{"formula": "C1 O1 Ti3", "sg": "P3_112", "xc": "r²SCAN", "magnetic moment [μB/formula unit]": 0.00}
{"formula": "Mg2 N2 Zr1", "sg": "P-3m1", "xc": "optB86b-vdW", "magnetic moment [μB/formula unit]": 0.00}